Calculated properties

When orthorhombic CaCuGdS2Se (space group Cmcm) is calculated with r²SCAN, the Ca-site Vzz is -1.66 ×10²¹ V/m², the EFG asymmetry parameter η at the Ca site is 0.47, the magnitude of e²qQ/h at the Ca site is 1.63 MHz, the highest Ca NQR frequency is 0.342 MHz, the Gd-site Vzz is 6.94 ×10²¹ V/m² and the EFG asymmetry parameter η at the Gd site is 0.32.

We ran r²SCAN on triclinic Bi4O7 (space group P-1) (+2% biaxial strain parallel to (001)) and found that its lowest Γ-point phonon frequency excluding acoustic modes (imaginary reported as negative) is 41.28 cm-1, its one-third of the trace of the high-frequency dielectric tensor is 6.017 and its long-wavelength index of refraction (isotropic average) is 2.453.

When the (013) surface of Ag2PdO2 (space group Immm) (ending in O over Ag, from the bulk band edges) is calculated with r²SCAN, the surface EA is 5.27 eV.

We ran r2SCAN+rVV10 on orthorhombic Cs2Ni3Se4 (space group Fmmm) (evaluated at temperature T = 300 K) and found that its median speed of heat-carrying phonons along the highest-κ direction is 1.4 km/s and its median lifetime of heat-carrying phonons along the direction of highest thermal conductivity is 11 ps.

When trigonal FeIr2 (space group P-3m1) is calculated with r²SCAN, the absorption cross section per unit volume of a small sphere in water from 400 to 700 nm is 10 μm²/μm³ and the absorption cross section per unit volume of a small sphere in water from 700 to 1350 nm is 2.1 μm²/μm³.

When orthorhombic Fe3Ni (space group Cmmm) is calculated with r²SCAN, the K0 is 182 GPa.

When rhombohedral AlS6ScY2 (space group R3) is calculated with HSE06, the computed band gap is 2.87 eV.

We ran r²SCAN on a neutral O vacancy in spinel Cu2GeO4 (space group I41/amd) (O-rich) and found that its formation energy before relaxation is 3.79 eV and its change in total magnetic moment is 0.0 μ_B.

We ran r²SCAN on the (110) surface plane of weberite-type La3O7Ta (outermost layer half a plane of O, subsurface 2 O and O, from the bulk band edges) and found that its surface IP is 6.50 eV.

We ran r2SCAN+rVV10 on tetragonal AlSb2Zn (space group I-42d) and found that its dip position in the reflection spectrum is 610 nm and its reflectance at the local minimum of the reflection spectrum is 10 %.

We ran rVV10 on monoclinic MnSe5Ta (space group P2_1/m) (ferromagnetic (010) planes stacked antiferromagnetically) and found that its magnetic moment is 0.00 μB per atom.

We ran derived from a search for surface states (r2SCAN) on Zn2GeO4 (space group R-3) (remark: may differ on a face or cut of like energy) and found that its semilocal Eg(surface)/Eg(bulk) is 72 %.